Formula	Space group	Functional	Remark	Result
monoclinic potassium ruthenium bromide (K2RuBr6)	C2/m	vdW-DF	other calculations of this phase find no net moment	total magnetic moment per formula unit 2.00 μB
tetragonal magnesium osmium oxide (MgOs2O6)	P42/mnm	HSE06	-	net magnetic moment 0.00 μB per formula unit
Zr4CoCuAs2	Pm	r2SCAN	-	net magnetic moment 0.00 μB/formula unit
orthorhombic intermetallic Tb2FeCo2	Immm	r2SCAN	4f moments left out	total magnetic moment per formula unit 0.00 μB
rhombohedral rubidium sodium cerium chloride (RbNa2CeCl6)	R3	r2SCAN+U	-	total spin moment 1.0 μB/formula unit
Li2PbSnTe3	Pnma	r2SCAN+rVV10	-	total magnetization per formula unit 0.00 Bohr magnetons
quaternary Heusler TaFeCoAl	-	r2SCAN	-	magnetic moment 0.00 μB/formula unit
tetragonal lithium thallium sulfide (LiTlS)	P4/nmm	r2SCAN+rVV10	-	net magnetic moment 0.00 μB/formula unit
tetragonal palladium(II) selenide	P42/m	r2SCAN+rVV10	-	magnetic moment 0.00 μB per formula unit
CoRu2Fe	P4/mmm	PBEsol	doubtful	magnetic moment per formula unit 0.18 μB
monoclinic intermetallic CoCu	C2/m	LDA	another spin order may be lower	net magnetic moment 1.62 μB/formula unit
TaCoNiGa	P4/nmm	HSE06	another spin order may be lower	total spin moment per formula unit 1.49 μB
Cs2CoF5	P4/mmm	MS1	-	total magnetic moment 0.00 μB/formula unit
FePt	Pm-3m	PBEsol	not the ground state	magnetic moment 3.42 μB/formula unit
Na4PtO4	C2/m	r2SCAN	-	total magnetic moment 0.00 μB/formula unit
cinnabar (mercury sulfide)	P3121	r2SCAN+D4	-	net magnetic moment 0.00 μB per formula unit